Simulation summary

With r2SCAN+rVV10, we obtain for CeIClF (R3m) a sizes of spin moments (with spin-orbit coupling, Ce) of 0.95 μB. With DFT-r2SCAN, we obtain for cubic InTaCo2 (Fm-3m) a sizes of spin moments (with spin-orbit coupling, Co) of 1.20 μB and a net spin moment (with spin-orbit coupling) of 2.00 μB per formula unit. Calculations on monoclinic RhTa2Ti8 (C2/m) with DFT-r2SCAN yield a sizes of spin moments (with spin-orbit coupling, Ti) of 0.28 μB. With r2SCAN+U, we obtain for Rb2NaPu3O12 (R-3m) a sizes of spin moments (with spin-orbit coupling, Pu) of 0.99 μB and a net spin moment (with spin-orbit coupling) of 0.97 μB per formula unit. Calculations on monoclinic PuCu3Cs2Cl12 (C2/m) with r2SCAN+U+rVV10 yield a sizes of spin moments (with spin-orbit coupling, Cu) of 0.53 μB, a sizes of spin moments (with spin-orbit coupling, Pu) of 3.68 μB and a net spin moment (with spin-orbit coupling) of 4.86 μB per formula unit. Calculations on cubic Np3MnK4O12 (Im-3m) with DFT-r2SCAN yield a sizes of spin moments (with spin-orbit coupling, Mn) of 4.21 μB and a sizes of spin moments (with spin-orbit coupling, Np) of 0.98 μB. Calculations on monoclinic CeSrI4 (C2/c) with DFT-r2SCAN yield a sizes of spin moments (with spin-orbit coupling, Ce) of 1.41 μB. With DFT-r2SCAN, we obtain for rhombohedral PuNp3Na4S8 (R-3m) a sizes of spin moments (with spin-orbit coupling, Np) of 3.51 μB, a sizes of spin moments (with spin-orbit coupling, Pu) of 4.62 μB and a net spin moment (with spin-orbit coupling) of 16.48 μB per formula unit.